Calculated properties

Calculations on tetragonal ZnMn3La2Si4 [P-4m2] with SevenNet-l3i5 (machine-learned potential) yield a unit cell volume (10 atoms) of 176.5 Å³. Calculations on Ca2SiTe4 [I-42m] with DFT (PBEsol) yield a volume of the unit cell (Z = 2) of 545.4 Å³. With MACE-MPA-0 (machine-learned potential), we obtain for monoclinic silica [C2/m] a conventional cell volume of 152.4 Å³, a number of formula units Z of 6 and a volume per atom of 8.468 Å³. With DFT (r2SCAN), we obtain for orthorhombic AuKRbBr4 [Pmmm] a unit cell volume of 252.3 Å³ and a number of atoms in the cell of 7. Calculations on tetragonal BiRh2Mg [I4/mmm] with DFT (r2SCAN) yield a unit-cell volume (Z = 2) of 134.4 Å³ and a volume per atom of 16.80 Å³. With PET-OMAD-S (machine-learned potential), we obtain for cubic Rb4HI3 [Pm-3m] a unit cell volume (Z = 1) of 364.7 Å³ and a volume per atom of 45.58 Å³. Calculations on monoclinic LiCl5 [Cm] with r²SCAN+rVV10 yield a volume of the conventional unit cell of 292.3 Å³, a number of formula units Z of 2 and a volume per atom of 24.36 Å³. Calculations on orthorhombic SnAg2Ca [Pmmn] with DFT (r2SCAN) (remark: doubtful: it relaxed to a cell whose proportions differ from the given one's by over 8%) yield a cell volume V (Z = 2) of 182.3 Å³. Calculations on C40 chromium disilicide with DFT (r2SCAN) yield a cell volume V of 104.2 Å³ and a number of atoms in the cell of 9. With DFT (PBEsol), we obtain for cubic ZnOsHf2 [Fm-3m] a volume of the unit cell (16 atoms) of 274.7 Å³ and a volume per atom of 17.17 Å³. Calculations on orthorhombic Co2Pt2Fe3Mn [Pmmm] with r²SCAN+rVV10 yield a cell volume V (8 atoms) of 103.5 Å³ and a volume per atom of 12.93 Å³. With DFT (PBEsol), we obtain for monoclinic HgAgLiSiSe4 [Pc] a volume of the unit cell (Z = 2) of 391.7 Å³ and a volume per atom of 24.48 Å³. With vdW-DF-cx, we obtain for MoPt2-type Pt2W a unit-cell volume (Z = 2) of 90.51 Å³ and a volume per atom of 15.09 Å³. Calculations on orthorhombic sodium yttrium orthosilicate [Pnma] with DFT (r2SCAN) yield a unit-cell volume (Z = 4) of 366.8 Å³. With r²SCAN+rVV10, we obtain for orthorhombic tungsten difluoride dioxide [Cmcm] a cell volume V (20 atoms) of 248.8 Å³. Calculations on Th3P4-type La3Te4 with r²SCAN+rVV10 yield a volume of the conventional unit cell (28 atoms) of 900.5 Å³. Calculations on triclinic SnGe2SiO8 [P-1] with WC yield a volume of the unit cell of 118.6 Å³ and a number of atoms in the cell of 12. With r²SCAN+rVV10, we obtain for orthorhombic nickel monosilicide [Pmmn] a unit-cell volume (Z = 2) of 45.00 Å³ and a volume per atom of 11.25 Å³. With DFT (r2SCAN), we obtain for orthorhombic Cu2Ta [Immm] a unit cell volume of 82.49 Å³, a number of atoms in the cell of 6 and a volume per atom of 13.75 Å³. With DFT (r2SCAN), we obtain for tetragonal ZnCo2 [I4/mmm] a unit-cell volume (6 atoms) of 69.36 Å³. With MACE-MPA-0 (machine-learned potential), we obtain for Au3Ag2In2 [C2/m] a unit cell volume of 283.2 Å³ and a number of formula units Z of 2. Calculations on Sc2SnSiSe6 [C2/c] with r²SCAN+rVV10 yield a unit-cell volume (80 atoms) of 2163 Å³. With DFT (LDA), we obtain for tetragonal Al2CuLiSe4 [I-4] a volume of the unit cell of 339.2 Å³ and a number of formula units Z of 2. With DFT (PBEsol), we obtain for hexagonal PtLa [P6_3/mmc] a volume of the unit cell (Z = 2) of 102.8 Å³ and a volume per atom of 25.71 Å³. With rMS-RPBEl, we obtain for orthorhombic ordered InAs0.4Sb0.6 [Imm2] a conventional cell volume of 660.1 Å³ and a number of atoms in the cell of 20. Calculations on triclinic ZnCd2MgSe4 [P1] with PBE+D3(BJ) yield a unit cell volume of 431.7 Å³ and a number of formula units Z of 2. With DFT (r2SCAN), we obtain for tetragonal Nb5Si2As [I4/mcm] a volume of the unit cell of 519.0 Å³ and a number of formula units Z of 4. Calculations on ZrV2C [P63/mmc] with hybrid DFT (HSE06) yield a volume of the conventional unit cell of 108.1 Å³ and a number of atoms in the cell of 8. With DFT (LDA), we obtain for rhombohedral Sc3N2 [R-3m] a unit-cell volume (hexagonal axes, 15 atoms) of 203.9 Å³. With DFT (r2SCAN), we obtain for Rh2O3 [R-3c] a cell volume V (hexagonal axes) of 317.4 Å³, a number of atoms in the cell of 30 and a volume per atom of 10.58 Å³. Calculations on cubic RuTeSe [P2_13] with DFT (r2SCAN) yield a volume of the conventional unit cell of 239.5 Å³ and a number of atoms in the cell of 12. Calculations on pyrophanite (manganese titanate) with r²SCAN+rVV10 yield a unit cell volume (hexagonal axes) of 319.5 Å³, a number of atoms in the cell of 30 and a volume per atom of 10.65 Å³.